First-principles data

Within isotropic Eliashberg theory in r2SCAN, TiNb₄Cu (P4/nmm) is found to have a Tc obtained from the isotropic Eliashberg equations with the r²SCAN functional of 12.3 K.
CoBe₂Si (I4/mmm) was studied in isotropic Eliashberg theory in r2SCAN, where its Tc obtained from the isotropic Eliashberg equations with the r²SCAN functional equals 9.0 K.
Ir₃Be₂Si (P3̄m1) was studied in isotropic Eliashberg theory in r2SCAN, where its Tc obtained from the isotropic Eliashberg equations with the r²SCAN functional equals 0.0 K.
Within isotropic Eliashberg theory in r2SCAN, Be₂AlB₄ (Immm) is found to have a Tc obtained from the isotropic Eliashberg equations with the r²SCAN functional of 4.4 K.
hcp MoH was studied in isotropic Eliashberg theory in r2SCAN, where its Tc obtained from the isotropic Eliashberg equations with the r²SCAN functional equals 3.1 K.
Li2AuGa2 (R-3m) was studied in isotropic Eliashberg theory in r2SCAN, where its Tc obtained from the isotropic Eliashberg equations with the r²SCAN functional equals 0.0 K.
Within isotropic Eliashberg theory in r2SCAN, Nb₂GeB₂ (P6̄m2) is found to have a Tc obtained from the isotropic Eliashberg equations with the r²SCAN functional of 0.4 K.
LiNi₂Si (Fm3̄m) was studied in isotropic Eliashberg theory in r2SCAN, where its Tc obtained from the isotropic Eliashberg equations with the r²SCAN functional equals 0.0 K.
HfAs (P63/mmc) was studied in isotropic Eliashberg theory in r2SCAN, where its Tc obtained from the isotropic Eliashberg equations with the r²SCAN functional equals 0.2 K.
SrPtCd (Pnma) was studied in isotropic Eliashberg theory in r2SCAN, where its Tc obtained from the isotropic Eliashberg equations with the r²SCAN functional equals 0.0 K.
Hf₃Mo₂ReGe₃ (Amm2) was studied in isotropic Eliashberg theory in r2SCAN, where its Tc obtained from the isotropic Eliashberg equations with the r²SCAN functional equals 9.9 K.